crystal; symmetry; functional; total spin moment [μB/formula unit]
Hf2CuSi4; Cmcm; r²SCAN; 0.00
AuI2; C2/m; r2SCAN+D4; 0.00
monoclinic NaOH; P21/m; r²SCAN; 0.00
monoclinic BaNbF7; P2_1/m, No. 11; r2SCAN+rVV10; 0.00
monoclinic Pd6AuAl; C2/m, No. 12; r²SCAN; 0.00
Heusler Au2HfIn; -; r²SCAN; 0.00
tetragonal ZrRh2Pt; P4/mmm, No. 123; r²SCAN; 0.00
orthorhombic K2B2S5; Pnma, No. 62; HSE; 0.00